## A15 Mo3Al (Pm-3n, No. 223)
r2SCAN results
net magnetisation per formula unit: 0.00 μB